compound & space group & method & remark & result \\
\hline
Y11Co4Bi9 & Cmmm & PBE & - & net magnetic moment per f.u. 0.00 Bohr magnetons \\
Ca$_{3}$La$_{2}$N$_{4}$ & Cmc2$_{1}$ & r²SCAN & - & magnetic moment 0.00 μB per formula unit \\
FeTi2O4 & Fd-3m & PBEsol & another spin order may be lower & total moment μ$_{tot}$ 2.62 μB per formula unit \\
CoNiPt$_{2}$ & P-6m2 & LDA & another spin order may be lower & total spin moment 3.27 μB/formula unit \\
CuMg$_{2}$V$_{2}$O$_{8}$ & P2$_{1}$/c & r²SCAN & - & total spin moment 1.00 μB per formula unit \\
Na$_{3}$B$_{4}$C$_{4}$ & P-6m2 & r²SCAN & - & magnetic moment 0.00 μB per formula unit \\
TaCo$_{2}$Ga & I4/mmm & PBEsol & another spin order may be lower & net magnetic moment 1.95 μB per formula unit \\
MnP & Pnma & LDA & other calculations of this phase find no net moment & total magnetic moment 1.35 μB/formula unit \\